Ce3Tb5N8 [R-3m]
functional: DFT (r2SCAN)
net magnetic moment excluding Tb 4f moments: 0.00 μB per formula unit

Ba3MgTa2S9 [P-3m1]
functional: DFT (PBEsol)
formation energy: -1.55 eV per atom

β-indium sulfide
functional: hybrid DFT (HSE06)
calculated band-gap energy: 1.95 eV
experiment: band gap 1.96 eV

Hf0.975Si0.025O2 [P21/c], substitutionally disordered alloy
functional: hybrid DFT (HSE06)
calculated band-gap energy: 5.68 eV

Rb2K2PuO6 [C2/m]
functional: r²SCAN shifted to the HSE06 gap + spin-orbit coupling
index of refraction at 22° to the a-axis for a wavelength of 589 nm: 1.88
RI at 589 nm (43° from the c axis): 1.89
real part of the refractive index for E ∥ b at 589 nm: 1.94

theta-tantalum nitride [P-6m2], (10-11) surface plane, terminated by N over Ta and, on the other side, terminated by Ta over N
functional: DFT (r2SCAN)
mean surface energy γ: 3.36 J/m^2
isotropic part of the mean tensile surface stress: 4.9 N/m

Ga3Ba/SiO2 stack
functional: r²SCAN with HSE06 band edges
remark: a learned potential made the glass; doubtful
hole Schottky barrier: 6.433 eV

KCdScBr6 [P-31c]
functional: r²SCAN+rVV10
average QTAIM charge of K: 0.86 e
average QTAIM charge of Cd: 1.11 e
average QTAIM charge of Sc: 1.94 e
average QTAIM charge of Br: -0.65 e